Calculated properties

Task: estimate the GGA-PBEsol result for CdLa2MnO6 [R-3].
Answer: volume of the unit cell (hexagonal axes) 382.1 Å³ and number of formula units Z 3

Q: What does r²SCAN give for tetragonal Zr2GeSiO8 [No. 82]?
A: The cell volume is 244.6 Å³ and the number of formula units Z is 2.

Q: What does PET-OMAD-S (machine-learned potential) give for trigonal Sn2PbSe3 [No. 164]?
A: The volume of the unit cell is 162.0 Å³ and the number of atoms in the cell is 6.

Q: What does r²SCAN give for tetragonal Co2PtGa3 [No. 123]?
A: The volume of the conventional unit cell is 75.67 Å³ and the number of atoms in the cell is 6.